Calculated properties

crystal; space group; method; result
AuRb2Cs2I2Cl; P2/m, monoclinic; r²SCAN+D4; "conventional cell volume (8 atoms) 381.7 Å³; volume per atom 47.72 Å³"
ordered Cs0.5Rb1.5S; P-4m2, tetragonal; r²SCAN-L; "unit cell volume 239.5 Å³; number of atoms in the cell 6; volume per atom 39.92 Å³"
Mg4ZnCd3Hg4; P-43m; HSEsol; "unit-cell volume (Z = 1) 277.3 Å³; volume per atom 23.11 Å³"
Mg4ZnO5; I4/m; revPBE; "unit cell volume (20 atoms) 201.8 Å³; volume per atom 10.09 Å³"
Bi3Rh2Ca3; Cmcm, orthorhombic; r²SCAN+rVV10; "cell volume 804.2 Å³; number of formula units Z 4"
Al2AgSr; Cmcm, orthorhombic; r²SCAN; unit cell volume (Z = 4) 378.7 Å³
hexagonal close-packed titanium; -; GGA-PBE; unit cell volume (2 atoms) 34.77 Å³
ZrGa6; Fm-3m; r²SCAN; "unit cell volume 520.6 Å³; number of atoms in the cell 28"
Al3Ge2; P4/mbm, tetragonal; MACE-MPA-0 (machine-learned potential); volume of the unit cell (10 atoms) 178.6 Å³
InCdCo4Ge4; C2/m, monoclinic; DFT-LDA; volume of the conventional unit cell (Z = 2) 289.4 Å³
Ru4GeP; P4mm, tetragonal; GGA-PBEsol; unit cell volume (Z = 1) 83.23 Å³
In2NiEu; Cmcm, orthorhombic; GGA-PBE; "conventional cell volume (Z = 4) 361.1 Å³; volume per atom 22.57 Å³"
VNbSi2; Pmmm, orthorhombic; optB88-vdW; volume of the unit cell (4 atoms) 59.17 Å³
AlGa2B3N6; Amm2, orthorhombic; PET-MAD-S 1.6+D3(BJ) (machine-learned potential); volume of the conventional unit cell (24 atoms) 283.0 Å³
Al6InSb3As4; C2/m, monoclinic; DFT-LDA; "volume of the unit cell 572.3 Å³; number of atoms in the cell 28; volume per atom 20.44 Å³"
GeSb2SeTe3; R3m, rhombohedral; DFT-LDA; unit cell volume (hexagonal axes, 21 atoms) 603.2 Å³